First-principles data

## Ba<sub>2</sub>MgSi<sub>2</sub>O<sub>7</sub> in C2/c
r²SCAN results
volumetric mass density: 4.33 g cm⁻³
energy above the convex hull of competing phases: -18 meV atom⁻¹
cohesive energy: 6.14 eV atom⁻¹
experiment: Ba2MgSi2O7 (phase not stated): density 4.26 g/cm³ (Eu-doped)

## InAlSi<sub>2</sub>O<sub>6</sub> in P-1
r²SCAN results
volumetric mass density: 3.08 g cm⁻³
cohesive energy: 5.99 eV atom⁻¹